DFT results

compound	space group	system	method	remark	result
tetragonal Cd3Hg2SeS4	I-4m2	-	r2SCAN and r2SCAN+rVV10	-	high-frequency relative permittivity 7.54; ionic dielectric constant 6.27; RI 2.75; n_max − n_min 0.135; reflectance in the transparent region below the gap 0.217; electronic part of the polarisability (αel) 42.4 Å³ per formula unit
chalcopyrite GaCuSe2	I-42d	p-type transport	r2SCAN with spin–orbit coupling	The undoped crystal's own electrons and holes change the coefficient by 10 μV/K or more up to 10¹⁸ per cm³ at 600 K and up to 10¹⁹ at 900 K, and the second set's often at heavier doping and lower temperature too. Those values, of which some even have their sign reversed, hang on the gap, and on giving electrons and holes the same relaxation time. r2SCAN usually makes a gap too narrow. HSE06 gives these bands a gap of 1.30 eV	(PF/τ)_max (300 K) 13 ×10¹⁰ W/(m K² s); (PF/τ)_max (600 K) 41 ×10¹⁰ W/(m K² s); (PF/τ)_max (900 K) 66 ×10¹⁰ W/(m K² s)
tetragonal MgZrP (magnesium zirconium phosphide)	P4/nmm	-	r2SCAN	-	reflectance at 450 nm 44 %; reflectance at 550 nm 39 %; reflectance at 633 nm 37 %; reflectance at 650 nm 36 %
double perovskite NbInBa2O6	-	La at the Ba position	r2SCAN with HSE06 band edges	further charges may be stable	transition level ε(0/+) measured from the VBM 4.29 eV